Calculations on Co3NiAl4 (space group Im-3m) with SevenNet-0 (machine-learned potential) yield an energy of mixing from NiAl and CoAl in the Pm-3m structure of 1.686 meV/atom.

With DFT-r2SCAN, we obtain for Ba2Pd2Si (space group Fdd2) a density of 6.61 g/cm³, a cohesive energy of 4.07 eV/atom and a states at Fermi level of 0.103 per eV per atom.

Calculations on Al2Fe2LaB (space group P4/mmm) with DFT-PBE yield a net moment of 0.00 μB per atom.

In experiments on GaSb (F-43m) at ambient pressure, the electron mass is 0.042 m_e (averaged). With WC, we obtain for gallium antimonide (at a pressure of 3 GPa) a mean electron mass of 0.02 electron masses.

With r2SCAN+rVV10, we obtain for WLi3O3F3 (space group P2_1/m) a net moment of 0.00 μB per atom.

With DFT-PBEsol, we obtain for MoWB8 (space group C2/m) (+2.4% uniaxial strain along [001]) a volume of 8.5 Å³ per atom.

Measurements on ZrNI (FeOCl type, Pmmn) find a density of 5.31 g/cm³ (X-ray density, X-ray powder diffraction). With r2SCAN+rVV10, we obtain for zirconium nitride iodide (space group Cc) a density of 5.25 g/cm³ and a cohesive energy of 5.69 eV/atom.

Calculations on NiMg3O4 (space group C2/c) with r2SCAN+U yield a net moment of 0.00 μB per atom.

With DFT-HSE06, we obtain for Sn2MnTe3 (space group P4/nmm) a calculated least direct gap of 0.55 eV.

Calculations on an isolated sheet of SnSb2Te4 (space group R-3m) (layer count 1) with optB88-vdW yield a cleavage energy of 0.38 J/m².

With DFT-HSE06, we obtain for ZnCaNCl (space group P-3m1) a calculated band gap of 2.59 eV.

Calculations on MnYGe (space group Pnma) with DFT-PBE yield a density of 6.18 g/cm³, an energy above competing phases of 73 meV/atom, a cohesive energy of 4.47 eV/atom and a states at Fermi level of 0.92 per eV per atom.